Calculated properties

[r2SCAN+rVV10] C7H10S2 (Fdd2): electron m* (∥ b) = 2.5 m₀, a-axis electron effective mass = 5.3 m₀, m_e*[001] = 7.8 m₀